Ca2Zn4In3Ga (space group P-4m2, no. 115) / DFT-HSE06 / DOS within ~0.4 eV of E_F 0.305 states/eV per atom
Rb7Au5O2 (space group Immm, no. 71), (001) slab, top layer Au, then 2 Rb, from the bulk band edges / DFT-r2SCAN / surface ionization potential 3.25 eV
CuNbF6 (space group R-3, no. 148) / DFT-r2SCAN / splitting of the top two valence bands 0.00 eV
BaIr2GaP (space group I4mm, no. 107) / DFT-HSE06 / theoretical E_gap with SO coupling 0.00 eV
InTaSe4 (space group C2/m, no. 12) / r2SCAN+rVV10 / total DOS at the Fermi energy calculated with SOC 0.04 per eV per atom
antimony telluride (Sb2Te3) (space group C2/m, no. 12), 121Sb Mössbauer spectrum / r2SCAN+rVV10 / mean isomer shift δ with respect to InSb -5.57 mm/s
Zr3PdNi3P4 (space group Pm) / DFT-HSE06 (remark: doubtful: it includes the strain energy of another functional's geometry) / ΔE_f -1.13 eV atom⁻¹
TiGe (space group P213), on the lattice of CrGe / HSE12 / theoretical band gap 0.00 eV